At the r²SCAN with HSE06 band edges level, Sb at the Ge position (Sb_{Ge}) in Ge2ON2 (No. 36) (chemical potentials set by the host's decomposition products) shows a defect formation energy at the valence band maximum (q = 0) of 3.19 eV and a defect formation energy at the valence band maximum (q = -1) of 6.42 eV.
According to r²SCAN with HSE06 band edges, Zn vacancy in ZnTa2O6 (P42/mnm) (in the growth that favours it most) has a defect formation energy at the valence band maximum (q = +2) of 1.80 eV, a defect formation energy at the valence band maximum (q = 0) of 4.43 eV and a defect formation energy at the valence band maximum (q = -2) of 5.28 eV.
At the r²SCAN with HSE06 band edges level, K at the Si position (K_{Si}) in 3C-SiC (No. 216) (in the growth regime where the defect forms most readily) shows a defect formation energy at the valence band maximum (q = +2) of 8.54 eV, a defect formation energy at the valence band maximum (q = +1) of 8.00 eV, a defect formation energy at the valence band maximum (q = 0) of 9.53 eV, a defect formation energy at the valence band maximum (q = -1) of 11.62 eV and a defect formation energy at the valence band maximum (q = -2) of 14.23 eV.
At the r²SCAN with HSE06 band edges level, Li at the Sr position (Li_{Sr}) in Hg2SrO2Cl2 (No. 14) (chemical potentials set by the host's decomposition products) (remark: further charges may be stable) shows a defect formation energy at the valence band maximum (q = +1) of 2.62 eV, a defect formation energy at the valence band maximum (q = 0) of 2.17 eV and a defect formation energy at the valence band maximum (q = -1) of 3.19 eV.
According to r²SCAN with HSE06 band edges, In at the Zn position (In_{Zn}) in AgZn2AlS4 (silver zinc aluminum sulfide) (No. 121) (in the growth regime where the defect forms most readily) (remark: further charges may be stable) has a defect formation energy at the valence band maximum (q = +1) of -1.30 eV and a defect formation energy at the valence band maximum (q = -1) of 4.18 eV.
At the r²SCAN+rVV10 with HSE06 band edges level, a N-site vacancy (V_{N}) in C6H4CsNO3 (No. 14) (chemical potentials set by the host's decomposition products) shows a defect formation energy at the valence band maximum (q = +1) of 0.91 eV, a defect formation energy at the valence band maximum (q = 0) of 2.07 eV and a defect formation energy at the valence band maximum (q = -1) of 4.84 eV.
According to r²SCAN+rVV10 with HSE06 band edges, interstitial H (H_{i}) in GaAgP2Se6 (No. 163) (in the growth regime where the defect forms most readily) has a defect formation energy at the valence band maximum (q = +1) of 0.67 eV and a defect formation energy at the valence band maximum (q = -1) of 2.38 eV.
At the r²SCAN with HSE06 band edges level, a Sr-site vacancy (V_{Sr}) in Sr3BN3 (No. 123) (Wyckoff site 2h, x = 0.5, y = 0.5, z = 0.29, growth conditions giving the lowest defect formation energy) shows a defect formation energy at the valence band maximum (q = 0) of 3.20 eV, a defect formation energy at the valence band maximum (q = -1) of 3.23 eV and a defect formation energy at the valence band maximum (q = -2) of 3.35 eV.
At the r²SCAN with HSE06 band edges level, a substitutional neodymium impurity at the tin site in Sn₂O(SO₄) (P4̄2₁c, #114) (Wyckoff site 8e at 0.01, 0.16, 0.13, growth conditions giving the lowest defect formation energy) shows a defect formation energy at the valence band maximum (q = +1) of -0.44 eV, a defect formation energy at the valence band maximum (q = 0) of 2.73 eV, a defect formation energy at the valence band maximum (q = -1) of 7.09 eV and a defect formation energy at the valence band maximum (q = -2) of 10.11 eV.
According to r²SCAN with HSE06 band edges, interstitial H (H_{i}) in In2Ca3Si3O12 garnet (in the growth regime where the defect forms most readily) has a defect formation energy at the valence band maximum (q = +1) of -1.68 eV and a defect formation energy at the valence band maximum (q = -1) of 6.30 eV.
At the r²SCAN with HSE06 band edges level, N vacancy in Ba3Ca2Si2N6 (C2/c) (site 8f at 0.06 0.45 0.37, in the growth that favours it most) shows a defect formation energy at the valence band maximum (q = +3) of -1.97 eV, a defect formation energy at the valence band maximum (q = +2) of -1.57 eV, a defect formation energy at the valence band maximum (q = +1) of -0.66 eV, a defect formation energy at the valence band maximum (q = 0) of 1.69 eV and a defect formation energy at the valence band maximum (q = -1) of 4.49 eV.
At the r²SCAN with HSE06 band edges level, O vacancy in Cu2InGaO4 (P-3m1) (site 2d at 1/3 2/3 0.1, in the growth that favours it most) (remark: further charges may be stable) shows a defect formation energy at the valence band maximum (q = 0) of 2.44 eV.
At the r²SCAN+rVV10 with HSE06 band edges level, a Ga-on-Se antisite (Ga_{Se}) in BaGa2Se4 (barium gallium selenide) (No. 66) (Wyckoff site 8k, x = 0.25, y = 0.25, z = 0.16, growth conditions minimizing the defect formation energy) (remark: further charges may be stable) shows a defect formation energy at the valence band maximum (q = -3) of 10.60 eV.
At the r²SCAN+rVV10 with HSE06 band edges level, Li at the Ca position (Li_{Ca}) in Ca4Bi2O (calcium bismuth oxide) (No. 139) (4c site (0, 0.5, 0), most favorable growth conditions for this defect) shows a defect formation energy at the valence band maximum (q = 0) of 0.72 eV and a defect formation energy at the valence band maximum (q = -1) of 0.72 eV.
At the r²SCAN with HSE06 band edges level, a S-on-Si antisite (S_{Si}) in HP2-SiS2 (Wyckoff site 4e at 0.2, 0.13, 0.66, growth conditions giving the lowest defect formation energy) shows a defect formation energy at the valence band maximum (q = +2) of 0.13 eV, a defect formation energy at the valence band maximum (q = +1) of 1.13 eV, a defect formation energy at the valence band maximum (q = 0) of 2.28 eV, a defect formation energy at the valence band maximum (q = -1) of 4.62 eV and a defect formation energy at the valence band maximum (q = -2) of 7.31 eV.
At the r²SCAN with HSE06 band edges level, a native O interstitial (O_{i}) in Ba3SiO5 (No. 140) (in the growth regime where the defect forms most readily) (remark: further charges may be stable) shows a defect formation energy at the valence band maximum (q = 0) of 1.22 eV, a defect formation energy at the valence band maximum (q = -1) of 4.61 eV and a defect formation energy at the valence band maximum (q = -2) of 6.59 eV.